| formula | space group | case | theory | remark | result |
|---|---|---|---|---|---|
| SrAgAlGe2 | I-4m2 | - | r²SCAN | - | N(EF) 0.39 per eV per atom |
| SrCoSn3 | I4mm | - | r²SCAN | - | EFG tensor eigenvalue Vzz for Sr 1.05 ×10²¹ V/m²; (Vxx − Vyy)/Vzz at the Sr site 0.00; abs(CQ) for Sr 7.71 MHz; highest ν_NQR(Sr) 1.29 MHz; EFG tensor eigenvalue Vzz for Co -1.20 ×10²¹ V/m²; (Vxx − Vyy)/Vzz at the Co site 0.00 |
| Rb3NaIr2O8 | C2/m | - | r²SCAN | - | absolute local spin moment on Ir including SOC 0.30 Bohr magnetons |
| Y3MgIr2PtZn2 | Amm2 | - | r²SCAN | - | EFG tensor eigenvalue Vzz for Mg -0.77 ×10²¹ V/m²; (Vxx − Vyy)/Vzz at the Mg site 0.13; abs(CQ) for Mg 3.70 MHz; highest ν_NQR(Mg) 1.11 MHz; EFG tensor eigenvalue Vzz for Zn -1.88 ×10²¹ V/m²; (Vxx − Vyy)/Vzz at the Zn site 0.22 |
| C2H6Zn | P21/c | - | LDA | doubtful: it includes the strain energy of another functional's geometry | E_form -0.05 eV per atom |
| Li2Ni5MnO8 | Cmcm | - | r²SCAN+U | - | magnetic moment per atom 0.00 μ_B/atom |
| Bi_Si at the C49-TiSi2(021)/Si(110) interface | - | 1.19×10¹⁴ per cm² | HSE | an idealized interface; the same calculation in r2SCAN failed its lab check | electron Schottky barrier height shift, doped minus undoped -0.14 eV |
| Ti3C2As | P63/mmc | - | GGA-PBEsol | - | B0 203 GPa |
| HfNiTi2Si4 | Pm | - | PET-OMat-S (machine-learned potential) | - | average volume per atom 15.4 Å3/atom |
| BaAlF5 | P212121 | - | r²SCAN | - | effective electron mass in the a direction 0.49 m_e; electron effective mass me* along the b direction 0.51 m_e; electron mass parallel to the c-axis 0.52 m_e |
| Mg2ZnMoO6 | R3 | holes | r²SCAN with spin–orbit coupling | - | maximum PF/τ at 300 K 20 ×10¹⁰ W/(m K² s); maximum PF/τ at 600 K 40 ×10¹⁰ W/(m K² s); maximum PF/τ at 900 K 49 ×10¹⁰ W/(m K² s) |
| Hf2Al3Ge2 | C2/m | - | r²SCAN | - | shortest Al–Ge distance 2.64 angstrom; shortest Hf–Al distance 2.80 angstrom |